DFT-PBEsol predicts that CuTaO$_3$ (R-3c) has an elastic constant C33 of 291.5 GPa, an elastic constant C44 of 66.85 GPa, a Poisson's ratio (Hill average) of 0.392, a longitudinal speed of sound in a polycrystal of 5.910 km/s, a transverse speed of sound in a polycrystal of 2.492 km/s and an elastic Debye temperature of 378.1 K. r2SCAN+rVV10 predicts that SiSb$_4$Se$_7$ (P-3m1) has an elastic constant C33 of 42.95 GPa, an elastic constant C44 of 22.30 GPa and a Poisson's ratio (Hill average) of 0.233. vdW-DF2 gives zinc-blende BP (F-43m) an elastic constant C33 of 326 GPa, an elastic constant C44 of 176 GPa and an elastic constant C66 of 176 GPa. Measurements on it find a C44 of 160 GPa (293 K). DFT-PBEsol gives Nb$_8$Pd (I4/mmm) an elastic constant C33 of 269.4 GPa, an elastic constant C44 of 48.82 GPa, a Poisson's ratio (Hill average) of 0.370, a longitudinal speed of sound in a polycrystal of 5.375 km/s, a transverse speed of sound in a polycrystal of 2.441 km/s and an elastic Debye temperature of 317.3 K. rVV10 predicts that osbornite (titanium nitride) has an elastic constant C33 of 561 GPa, an elastic constant C44 of 158 GPa and an elastic constant C66 of 158 GPa. Experimentally, it has a C44 of 170 GPa (cubic). SCAN gives rock-salt strontium selenide (Fm-3m) an elastic constant C33 of 111 GPa, an elastic constant C44 of 23.3 GPa and an elastic constant C66 of 23.3 GPa. DFT-PBEsol predicts that hcp hafnium has an elastic constant C33 of 206 GPa, an elastic constant C44 of 52.2 GPa and an elastic constant C66 of 57.5 GPa. In experiments on it, the C33 is 197 GPa (hcp, single crystal), the C44 is 55.7 GPa and the C66 is 57.2 GPa (hcp, single crystal, 73 K, contains 4.1 mass% Zr). DFT-r2SCAN predicts that CsLi$_2$Br$_3$ (P-4m2) has an elastic constant C33 of 24.74 GPa, an elastic constant C44 of 12.27 GPa, a Poisson's ratio (Hill average) of 0.291, a longitudinal speed of sound in a polycrystal of 2.952 km/s, a transverse speed of sound in a polycrystal of 1.603 km/s and an elastic Debye temperature of 171.3 K. r2SCAN+rVV10 gives Ba (barium) (Im-3m) an elastic constant C33 of 13.3 GPa, an elastic constant C44 of 9.3 GPa and an elastic constant C66 of 9.3 GPa. Experiment gives it a C44 of 10 GPa (bcc). DFT-PBEsol predicts that Sr2RuNiSi2 (P-4m2) has an elastic constant C33 of 28.71 GPa, an elastic constant C44 of 23.97 GPa, a Poisson's ratio (Hill average) of 0.182, a longitudinal speed of sound in a polycrystal of 4.072 km/s, a transverse speed of sound in a polycrystal of 2.540 km/s and an elastic Debye temperature of 293.5 K. DFT-r2SCAN predicts that TaGeSe2 (P63/mmc) has an elastic constant C33 of 178.5 GPa, an elastic constant C44 of 14.16 GPa, a Poisson's ratio (Hill average) of 0.293, a longitudinal speed of sound in a polycrystal of 3.842 km/s, a transverse speed of sound in a polycrystal of 2.079 km/s and an elastic Debye temperature of 246.1 K. DFT-PBEsol gives Ti6As (P-31m) an elastic constant C33 of 139.2 GPa, an elastic constant C44 of 55.16 GPa, a Poisson's ratio (Hill average) of 0.294, a longitudinal speed of sound in a polycrystal of 5.859 km/s, a transverse speed of sound in a polycrystal of 3.163 km/s and an elastic Debye temperature of 401.3 K. r2SCAN+rVV10 predicts that eitelite Na$_2$Mg(CO$_3$)$_2$ has an elastic constant C33 of 113 GPa, an elastic constant C44 of 27.0 GPa and an elastic constant C66 of 70.6 GPa. DFT-PBEsol gives Ta$_2$Mo$_3$C$_2$N$_3$ (P-6m2) an elastic constant C33 of 810.6 GPa, an elastic constant C44 of 202.5 GPa, a Poisson's ratio (Hill average) of 0.246, a longitudinal speed of sound in a polycrystal of 7.554 km/s, a transverse speed of sound in a polycrystal of 4.386 km/s and an elastic Debye temperature of 664.5 K. vdW-DF-cx predicts that rock-salt RbBr (Fm-3m) has an elastic constant C33 of 33.5 GPa, an elastic constant C44 of 3.5 GPa and an elastic constant C66 of 3.5 GPa. In experiments on it, the C44 is 3.84 GPa (NaCl type, single crystal, 298 K, adiabatic). Hartree-Fock gives Ag$_3$WO$_3$F$_3$ (R3) (remark: doubtful: it relaxed to a cell whose proportions differ from the given one's by over 8%) an elastic constant C33 of 44.47 GPa, an elastic constant C44 of 10.83 GPa, a Poisson's ratio (Hill average) of 0.363, a longitudinal speed of sound in a polycrystal of 3.056 km/s, a transverse speed of sound in a polycrystal of 1.417 km/s and an elastic Debye temperature of 187.7 K.